Computed values

formula; symmetry; system; method; defect formation energy with EF halfway between the VBM and CBM [eV]
monoclinic SbSe2; C2/m; P(Se), 4i site, fractional coordinates 0.39, 0, 0.93, growth regime where this defect forms most readily; r²SCAN+rVV10 with HSE06 band edges; 1.09